- orthorhombic lead cadmium oxide (PbCdO$_3$) (Pnma, #62): DFT (r2SCAN) unit cell volume 267.4 Å³, number of formula units Z 4
- rhombohedral intermetallic La$_{12}$Co$_7$Al (R$\bar{3}$, #148): DFT (r2SCAN) unit cell volume (hexagonal axes) 1657 Å³, number of formula units Z 3
- Nb3Mo3SnSi (R3): r2SCAN+rVV10 cell volume (hexagonal axes) 393.4 Å³, number of atoms in the cell 24
- Sc2SbS (R-3m): DFT (r2SCAN) volume of the conventional unit cell (hexagonal axes, Z = 3) 255.6 Å³
- hexagonal CN$_2$Zn (P6$_3$/mmc, #194): DFT (r2SCAN) unit cell volume 85.04 Å³, number of atoms in the cell 8
- cubic intermetallic Ta$_3$Ir (Pm$\bar{3}$n, #223): DFT (r2SCAN) conventional cell volume (8 atoms) 136.2 Å³
- trigonal barium gallium plutonium oxide (Ba$_3$GaPu$_2$O$_9$) (P$\bar{3}$m1, #164): DFT (r2SCAN) cell volume V (15 atoms) 226.8 Å³
- rhombohedral AsInS$_2$ (R3m, #160): TPSSh unit-cell volume (hexagonal axes, 12 atoms) 273.9 Å³, volume per atom 22.82 Å³